Calculated properties

1. NiSe (space group R-3m): r2SCAN+rVV10 net moment 0.00 μB/atom
2. cubic Laves phase MgCu$_{2}$: r2SCAN highest mode slope 6.5 cm-1/GPa, highest mode Gruneisen parameter 2.19, least Gruneisen parameter of modes from 50 cm-1 0.4, bulk modulus 104 GPa; vs expt.: bulk modulus 89.4 GPa (Voigt average from measured stiffnesses)
3. La3Ir4Ge4 (space group Immm): r2SCAN states at the Fermi level 0.47 per eV per atom
4. Sc$_{4}$IrAg$_{3}$ (space group R$\bar{3}$m): r2SCAN bulk modulus 105 GPa
5. Hf4Ru5Al (space group P4/mmm): r2SCAN computed band gap with spin-orbit coupling 0.00 eV
6. Zn$_{2}$MnCl$_{6}$ (space group C2/c): r2SCAN+U+rVV10 shifted to the HSE06 gap onset of direct absorption at 1 per μm 5.37 eV, computed onset above band gap 0.41 eV, onset of direct absorption at 10 per μm 6.06 eV, direct absorption at 589 nm 0.00 per μm, efficiency of an ideal solar cell 0.5 μm thick by direct absorption 0.0 %
7. Ni$_{3}$VO$_{5}$ (space group P$\bar{1}$): r2SCAN+U energy of formation -1.57 eV/atom
8. TiRuPtGa (space group I$\bar{4}$m2): r2SCAN plasma frequency 4.81 eV, rms Fermi velocity 7.08 ×10⁵ m/s, resistivity times mean free path 15.1 ×10⁻¹⁶ Ω m², lowest plasma frequency 1.79 eV, highest plasma frequency 7.94 eV, resistivity times mean free path along best axis 5.60 ×10⁻¹⁶ Ω m²